Computed values

PET-OMAD-S (machine-learned potential) gives Ag3CuAl4 in P4/mmm a unit cell volume of 123.0 Å³, a number of atoms in the cell of 8 and a volume per atom of 15.38 Å³.
GGA-PBEsol gives MgCd$_{3}$S$_{4}$ in #156 a cell volume of 193.4 Å³ and a number of formula units Z of 1.
GFN1-xTB (tight binding) gives SnGe in #51 a volume of the unit cell of 113.2 Å³, a number of atoms in the cell of 4 and a volume per atom of 28.30 Å³.
HSE06 predicts that RuCoNi$_{2}$Si$_{8}$ in #123 has a unit-cell volume (Z = 1) of 158.3 Å³.
r2SCAN+rVV10 predicts that CuBr2 in C2/m has a cell volume V (Z = 2) of 150.4 Å³.
r²SCAN gives Sr$_{4}$Pd$_{2}$Al$_{3}$ in #12 a volume of the conventional unit cell (18 atoms) of 511.7 Å³.
HSE06 gives Pd$_{4}$InSn$_{2}$Sb in #25 a unit cell volume of 150.8 Å³ and a number of formula units Z of 1.
GGA-PBEsol gives Lu2InF7 in Cmmm a unit cell volume (20 atoms) of 324.1 Å³.
GGA-PBEsol gives CsRbNbCl$_{4}$Br$_{2}$ in #119 a unit cell volume of 538.7 Å³ and a number of formula units Z of 2.
r²SCAN gives Mn$_{2}$Rh$_{3}$Ir$_{3}$ in #47 a cell volume (8 atoms) of 110.4 Å³ and a volume per atom of 13.80 Å³.
PET-OMat-S (machine-learned potential) predicts that HfZrTi2O8 in C222 has a unit-cell volume of 313.0 Å³, a number of atoms in the cell of 24 and a volume per atom of 13.04 Å³.
GGA-PBEsol predicts that Sc6Ru3Pd2 in Immm has a cell volume V (22 atoms) of 386.4 Å³ and a volume per atom of 17.56 Å³.
r2SCAN+U gives SrFe2O4 in Cmmm a unit cell volume (14 atoms) of 178.4 Å³.
r²SCAN predicts that CaAlNb$_{2}$O$_{6}$ in #44 has a unit cell volume of 458.8 Å³, a number of formula units Z of 4 and a volume per atom of 11.47 Å³.
GGA-PBE gives MnCoGe$_{2}$ in #31 a unit-cell volume of 112.8 Å³ and a number of atoms in the cell of 8.
r²SCAN gives Ti2MnCoIr2Al2 in P-4m2 a unit cell volume (8 atoms) of 111.3 Å³ and a volume per atom of 13.91 Å³.
PBE0 predicts that AgCuCdSiSe4 in I-4 has a unit cell volume (16 atoms) of 386.7 Å³.
r²SCAN gives ScNb$_{2}$Pd in #123 a cell volume of 146.1 Å³, a number of atoms in the cell of 8 and a volume per atom of 18.26 Å³.
MACE-MPA-0 (machine-learned potential) predicts that AgPd$_{2}$Sn in #216 has a unit-cell volume of 278.7 Å³ and a number of formula units Z of 4.
rev-vdW-DF2 gives CdB$_{2}$C$_{8}$N$_{8}$ in #164 a unit-cell volume (Z = 1) of 310.1 Å³.
GGA-PBE predicts that ZrV$_{2}$P$_{12}$ in #15 has a cell volume of 1007 Å³ and a number of atoms in the cell of 60.
LDA predicts that Ti$_{3}$Ru in #71 has a unit cell volume (Z = 2) of 117.8 Å³.
r²SCAN gives Y4NiAu3 in Pmm2 a volume of the conventional unit cell of 183.4 Å³ and a number of formula units Z of 1.
r²SCAN gives PdHgCd2 in Fm-3m a unit cell volume (16 atoms) of 302.9 Å³ and a volume per atom of 18.93 Å³.